Simulation summary

With r²SCAN+rVV10, we obtain for PO2 in P2_1/m a G of 22 GPa and a Young's modulus of elasticity of 55 GPa.
With r2SCAN meta-GGA, we obtain for Fe2ZnGa in P4/mmm a volume per atom of 13 Å3/atom.
With HSE06 hybrid DFT, we obtain for ordered Sn0.5Ge0.5Si2C2 in Cm a density of states N(E) averaged over approximately EF ± 0.2 eV of 0.059 states/eV per atom.
Calculations on SiH8 in I-4m2 (at 2 GPa) with vdW-DF-C09 (remark: without LO-TO splitting) yield a highest-frequency Γ mode without LO–TO splitting of 4079 1/cm.
Calculations on Th vacancy in Rb2SrThS4 in P2/m (in the growth that favours it most) with r²SCAN+rVV10 with HSE06 band edges (remark: further charges may be stable) yield a defect formation energy ΔHD,q (q = -2, EF = EV) of 6.51 eV, a defect formation energy ΔHD,q (q = -3, EF = EV) of 7.94 eV and a defect formation energy ΔHD,q (q = -4, EF = EV) of 10.47 eV.
Calculations on Mg2PdAu6 in C2/m with r2SCAN meta-GGA yield an elastic constant C46 of 1.6 GPa.
With r2SCAN meta-GGA, we obtain for Ti5TaC4 in C2/m a magnetic moment of 0.0 μ_B/atom.
With r²SCAN+rVV10 shifted to the HSE06 gap, we obtain for C17H15ClO3S in P-1 a long-wavelength refractive index of 1.81, a high-frequency dielectric constant of 3.28, an index of refraction at 589 nm of 1.86, a birefringence Δn at long wavelengths of 0.254, a birefringence at 589 nm of 0.287 and an Abbe number of 21.
With DFT (PBEsol), we obtain for wurtzite magnesium selenide (+2.4% biaxial strain in the (10-10) plane) a lowest zone-center optical phonon frequency (negative if imaginary) of 53.47 1/cm, an average κL at room temperature of 17.75 W/m-K, a κL (⊥ c, 300 K) of 17.03 W/m-K, a lattice thermal conductivity parallel to c (300 K) of 19.21 W/m-K and a κl,avg (300 K, no isotope scattering) of 19.07 W/m-K.
With r2SCAN meta-GGA, we obtain for Mg2RhIrO8 in Cmmm (at 600 K) a 50% thermal conductivity accumulation frequency at 100 nm grain size of 115 1/cm and a 90% thermal conductivity accumulation frequency at 100 nm grain size of 246 1/cm.
Calculations on holes in ScPt2Si in Cmcm with r²SCAN + spin-orbit coupling (remark: The undoped crystal's own electrons and holes change the coefficient by 10 μV/K or more up to 10²¹ per cm³ at 300 K, up to 10²¹ at 600 K and up to 10²¹ at 900 K, and the second set's often at heavier doping and lower temperature too. Those values hang on the overlap, and on giving electrons and holes the same relaxation time) yield a largest ratio of power factor to scattering time at room temperature of 0.37 ×10¹⁰ W/(m K² s), a largest ratio of power factor to scattering time at 600 K of 0.90 ×10¹⁰ W/(m K² s) and a largest ratio of power factor to scattering time at 900 K of 1.3 ×10¹⁰ W/(m K² s).
Calculations on C16H12CoN8 in P-1 with r²SCAN+rVV10 yield a G of 6.7 GPa, a Young's modulus of elasticity of 18.1 GPa, a Poisson's coefficient ν of 0.35, a calculated density of 1.61 g/cm³, a K of 12.3 GPa and an elastic anisotropy index Aᵁ of 9.9.